Computed values

1. Ni1 Pa1 Rb1 Se3 (Cmcm): r²SCAN+rVV10 formation energy -1.37 eV/atom